Calculated properties

Within DFT-PBEsol, Au2V [#63] is found to have a unit cell volume (12 atoms) of 192.2 Å³.
CsCl-type osmium monosilicide was studied in DFT-PBE, where its unit cell volume equals 25.89 Å³, its number of formula units Z equals 1 and its volume per atom equals 12.94 Å³.
BiSn5In2Ni4 [#111] was studied in r²SCAN+rVV10, where its cell volume equals 241.7 Å³ and its number of formula units Z equals 1.
Within PET-OMAD-S (machine-learned potential), indium(III) oxide [#166] is found to have a unit-cell volume (hexagonal axes) of 396.6 Å³ and a number of formula units Z of 3.
Within r²SCAN+D3(BJ), AlInMgO4 [#160] is found to have a cell volume (hexagonal axes, 21 atoms) of 231.7 Å³.
Ga2InN3 [#36] was studied in PBE+D3, where its conventional cell volume equals 312.7 Å³, its number of formula units Z equals 4 and its volume per atom equals 13.03 Å³.
1T-HfS2 [P-3m1] was studied in optB88-vdW, where its conventional cell volume equals 66.98 Å³ and its number of formula units Z equals 1.
Within DFT-r2SCAN, CsCl-type LuPd [Pm-3m] is found to have a conventional cell volume of 40.28 Å³, a number of formula units Z of 1 and a volume per atom of 20.14 Å³.
Within rev-vdW-DF2, SbMnO3 [#107] is found to have a unit cell volume (10 atoms) of 123.2 Å³.
niobium monocarbide [#186] was studied in DFT-PBEsol, where its conventional cell volume equals 220.7 Å³, its number of atoms in the cell equals 16 and its volume per atom equals 13.79 Å³.
Within PET-OMat-S (machine-learned potential), Al4GaInAs6 [#21] is found to have a unit-cell volume (24 atoms) of 587.8 Å³.
Within DFT (LDA), Sn2Al4FeSc2 [#139] is found to have a unit-cell volume (18 atoms) of 321.5 Å³.
Within MACE-MPA-0 (machine-learned potential), KSn2AsBr2 [P-6m2] is found to have a cell volume (Z = 1) of 194.7 Å³ and a volume per atom of 32.45 Å³.
Hf4SSe5Te2 [#6] was studied in PBE+D3(BJ), where its unit cell volume equals 300.4 Å³, its number of formula units Z equals 1 and its volume per atom equals 25.03 Å³.
Within PET-MAD-S 1.6 (machine-learned potential), Zr2N [#136] is found to have a unit cell volume of 96.91 Å³ and a number of formula units Z of 2.
ThRuSi3 [I4mm] was studied in DFT-r2SCAN, where its unit cell volume (10 atoms) equals 177.0 Å³ and its volume per atom equals 17.70 Å³.
Within PET-OMat-S (machine-learned potential), Zn2Cu4MnMg [#123] is found to have a unit-cell volume (8 atoms) of 107.5 Å³.
Within DFT-r2SCAN, Ba2GeSe2Te2 [#11] is found to have a unit-cell volume (14 atoms) of 485.8 Å³ and a volume per atom of 34.70 Å³.
strontium monosilicide [#63] was studied in DFT (LDA), where its volume of the unit cell (Z = 4) equals 208.5 Å³ and its volume per atom equals 26.06 Å³.
ordered Cd0.75Hg0.25Te [#38] was studied in CHGNet 0.3.0 (machine-learned potential), where its unit cell volume (16 atoms) equals 586.7 Å³.
Within DFT-PBEsol, Ti2Ag [Cmcm] is found to have a cell volume (12 atoms) of 196.6 Å³.
Within DFT-HSE06, PdLiF3 [#161] is found to have a conventional cell volume (hexagonal axes, Z = 6) of 366.3 Å³.
Ag2AuZn7 [Cm] was studied in DFT-r2SCAN, where its volume of the conventional unit cell (Z = 2) equals 314.8 Å³.
Within r²SCAN+rVV10, CdCaRb2Br6 [#14] is found to have a unit cell volume (20 atoms) of 656.8 Å³ and a volume per atom of 32.84 Å³.
Within r²SCAN+D3(BJ), CAl4Cl6O [R3m] is found to have a cell volume (hexagonal axes) of 941.6 Å³ and a number of atoms in the cell of 36.
In3PSb2 [#119] was studied in PET-MAD-S 1.6 (machine-learned potential), where its volume of the conventional unit cell equals 379.5 Å³, its number of atoms in the cell equals 12 and its volume per atom equals 31.63 Å³.
Ni3CoTaZr [#160] was studied in DFT-PBEsol, where its cell volume V (hexagonal axes) equals 232.2 Å³ and its number of atoms in the cell equals 18.
Within GFN1-xTB (tight binding), ordered Sn0.5Ge0.25Si0.25 [#160] is found to have a unit cell volume (hexagonal axes, 12 atoms) of 333.2 Å³.
Within DFT (LDA), GeSi3 [#156] is found to have a conventional cell volume of 81.68 Å³ and a number of formula units Z of 1.
TiRu5Al4 [P4/mmm] was studied in PET-OMat-S (machine-learned potential), where its volume of the conventional unit cell (Z = 1) equals 137.9 Å³.
Within DFT-r2SCAN, SiCN2 [#31] is found to have a cell volume of 71.46 Å³ and a number of formula units Z of 2.
Ca4NCl5 [#12] was studied in r²SCAN+rVV10, where its conventional cell volume (20 atoms) equals 465.8 Å³.